Calculated properties

At the r²SCAN level, Sr₂Au₃ZnGa₄ (space group P-4m2) shows a bulk modulus K of 75 GPa.

According to r²SCAN, MgCu5Zn7 (space group Imm2) has a formation enthalpy of -0.1 eV per atom.

At the r²SCAN level, TaNb₃Fe₄Ru₄Al₄ (space group P-43m) shows a density of 9.05 g/cm3, a ΔE vs. competing phases of 39 meV per atom and an E_coh of 5.82 eV per atom.

According to r2SCAN+rVV10, RbKZn₂Cl₆ (space group C2/c) has a mean Bader basin volume V_Bader of Rb of 28.0 Å3, a mean Bader basin volume V_Bader of K of 21.5 Å3, a mean Bader basin volume V_Bader of Zn of 11.7 Å3 and a mean Bader basin volume V_Bader of Cl of 32.8 Å3.

According to r2SCAN+rVV10, ZrPoS (space group P3m1) has a ρλ figure of merit along the worst transport axis of 469 ×10⁻¹⁶ Ω m².

According to r²SCAN, Mg3Nb6O11 (space group P-3m1) has a wavenumber ν̃ of the most intense IR line of 604 cm^-1, an infrared intensity IIR of the strongest IR-active phonon of 4470 km/mol, a total integrated IR intensity of 18303 km/mol and a highest infrared-active longitudinal optical mode frequency of 731 cm^-1.

At the HSEsol level, Cu₂InAlSe₂S₂ (space group P1) shows a net spin moment of 0.0 μB per atom.

At the r2SCAN+rVV10 with HSE06 band edges level, P4/nmm LaCuOS(001) on Cmc21 SrBi2Ta2O9(100) shows an Ev(film) - Ev(substrate) of 2.53 eV and an Ec(film) - Ec(substrate) of 1.65 eV.

According to r2SCAN+rVV10, the HfS₃(001) (P2₁/m)/LiTa₃O₈(110) (C2/c) interface has a work per unit area to separate the interface into two free surfaces of 0.26 J m⁻², a shortest interfacial contact distance of 2.55 Å and a dipole potential step across the interface of -0.04 eV.

At the HSE level, a missing K atom in KZr(HPO₄)(PO₄) (space group P2/c) (2e (0, 0.02, 0.25)) (remark: further charges may be stable) shows a (0/-1) charge transition level above the VBM of 0.85 eV and a (0/-1) charge transition level below the CBM of 5.33 eV.

According to r2SCAN with HSE06 band edges, Pr incorporated on the Pb sublattice in Pb₃GeO₅ (space group P2₁) (Wyckoff 2a (0.01, 0.73, 0.5), at the chemical potential limit that most favors the defect) (remark: further charges may be stable) has a formation energy in the +1 charge state with the Fermi level at the valence band maximum of -1.49 eV and a formation energy in the 0 charge state with the Fermi level at the valence band maximum of 1.78 eV.

At the r²SCAN level, Sr₃Pd₂Au₃ (space group Cmcm) shows a D(EF) of 0.33 per eV per atom.

At the GGA-PBEsol level, ordered Ca₀.₂₅Sr₀.₇₅S (space group P4/mmm) shows a hole eff. mass (directional harmonic avg.) of 0.496 m0, an arithmetic mean of the Voigt and Reuss shear moduli of 35.88 GPa, a modulus of elasticity (Hill average) of 88.37 GPa, a second-order elastic constant C11 of 99.82 GPa and a second-order elastic constant C12 of 45.11 GPa.

At the HSE06 with spin–orbit coupling level, ZnTe (space group P6422) shows an intrinsic electrical conductivity in the a direction divided by the relaxation time at 900 K of 0.0013 ×10¹⁸ per Ω m s and a c-axis electrical conductivity per relaxation time σ/τ of the undoped material at 900 K of 0.0045 ×10¹⁸ per Ω m s.

According to r2SCAN+rVV10, Rh₂TiSn (space group I4/mmm) has a formation enthalpy of -0.8 eV per atom.

At the r²SCAN level, Ti₈C₄Bi (space group C2/m) shows a R at λ = 450 nm of 43 %, a R at λ = 550 nm of 41 %, a R at λ = 633 nm of 47 % and a R at λ = 650 nm of 47 %.